First-principles data

r2SCAN meta-GGA predicts that orthorhombic Al1 Au1 Ca1 (space group Pnma) has a vibrational entropy S_vib at T = 50 K of 14.1 J/(mol K), a vibrational entropy S_vib at T = 100 K of 39.6 J/(mol K), a vibrational entropy S_vib at T = 200 K of 80.4 J/(mol K), a vibrational entropy S_vib at T = 298 K of 107.7 J/(mol K), a vibrational entropy S_vib at T = 600 K of 158.4 J/(mol K) and a vibrational entropy S_vib at T = 1000 K of 196.2 J/(mol K). r2SCAN meta-GGA predicts that monoclinic Cr2 Se4 Zr1 (space group C2/m) has a hull distance of 42 meV/atom, an E_coh of 4.30 eV per atom, a density of states at the Fermi level of 0.35 per eV per atom, a Sommerfeld parameter γ from the bare DOS at EF of 5.81 mJ/(mol K²) and a mass per unit volume of 5.62 g/cc. r2SCAN+U predicts that monoclinic Ca2 Nb1 O6 Ti1 (space group P21/m) has an isochoric heat capacity CV at T = 50 K of 21 J/(mol K), an isochoric heat capacity CV at T = 100 K of 76 J/(mol K), an isochoric heat capacity CV at T = 200 K of 157 J/(mol K), an isochoric heat capacity CV at T = 298 K of 197 J/(mol K), an isochoric heat capacity CV at T = 600 K of 234 J/(mol K) and an isochoric heat capacity CV at T = 1000 K of 243 J/(mol K). r2SCAN meta-GGA predicts that rhombohedral Au2 Sr3 (space group R-3) has an isochoric heat capacity CV at T = 50 K of 84.0 J/(mol K), an isochoric heat capacity CV at T = 100 K of 111.5 J/(mol K), an isochoric heat capacity CV at T = 200 K of 121.0 J/(mol K), an isochoric heat capacity CV at T = 298 K of 123.0 J/(mol K), an isochoric heat capacity CV at T = 600 K of 124.5 J/(mol K) and an isochoric heat capacity CV at T = 1000 K of 124.5 J/(mol K). r2SCAN+U gives rhombohedral Ba1 H2 Ni3 O10 V2 (space group R-3m) an isochoric heat capacity CV at T = 50 K of 58 J/(mol K), an isochoric heat capacity CV at T = 100 K of 137 J/(mol K), an isochoric heat capacity CV at T = 200 K of 247 J/(mol K), an isochoric heat capacity CV at T = 298 K of 310 J/(mol K), an isochoric heat capacity CV at T = 600 K of 389 J/(mol K) and an isochoric heat capacity CV at T = 1000 K of 418 J/(mol K). r2SCAN meta-GGA gives tetragonal Co1 P2 Rh1 Sr1 (space group I-4m2) a hull distance of 42 meV/atom, an E_coh of 4.68 eV per atom, a density of states at the Fermi level of 0.41 per eV per atom, a Sommerfeld parameter γ from the bare DOS at EF of 4.85 mJ/(mol K²) and a mass per unit volume of 5.83 g/cc. r2SCAN meta-GGA gives monoclinic Ni2 Rh1 Ti3 (space group P2/m) a hull distance of 44 meV/atom, an E_coh of 5.31 eV per atom, a density of states at the Fermi level of 0.85 per eV per atom, a Sommerfeld parameter γ from the bare DOS at EF of 11.94 mJ/(mol K²) and a mass per unit volume of 7.29 g/cc. PBEsol+DMFT gives tetragonal Al1 Fe1 Ga4 (space group I4/mcm) a γ of 16.704 mJ/(mol K²). r2SCAN meta-GGA predicts that orthorhombic Al6 Tc1 (space group Cmcm) has a hull distance of 14 meV/atom, an E_coh of 4.25 eV per atom, a density of states at the Fermi level of 0.22 per eV per atom, a Sommerfeld parameter γ from the bare DOS at EF of 3.57 mJ/(mol K²) and a mass per unit volume of 3.88 g/cc. In the lab, it shows a density of 3.83 g/cm³ (X-ray). PET-OMAD, anharmonic (SCPH), at 300 K, on a structure that the potential relaxed and DFT didn't gives cubic C3 N6 Na4 Sr1 (space group Im-3m) (temperature: 300) a SCPH atomic volume at 300 K using a machine learning interatomic potential of 14.76 Å3/atom and a vibrational entropy at 300 K by SCPH in a learned potential of 336 J/(mol K). r2SCAN meta-GGA gives tetragonal C1 Hf2 In1 Ti1 (space group P4/mmm) a hull distance of 71 meV/atom, an E_coh of 6.07 eV per atom, a density of states at the Fermi level of 0.57 per eV per atom, a Sommerfeld parameter γ from the bare DOS at EF of 6.75 mJ/(mol K²), a mass per unit volume of 10.23 g/cc and a SOC-corrected formation energy of -0.589 eV per atom. r2SCAN meta-GGA predicts that tetragonal Al1 In2 La1 (space group P4/mmm) has a hull distance of 99 meV/atom, an E_coh of 3.54 eV per atom, a density of states at the Fermi level of 0.54 per eV per atom, a Sommerfeld parameter γ from the bare DOS at EF of 5.12 mJ/(mol K²) and a mass per unit volume of 6.46 g/cc.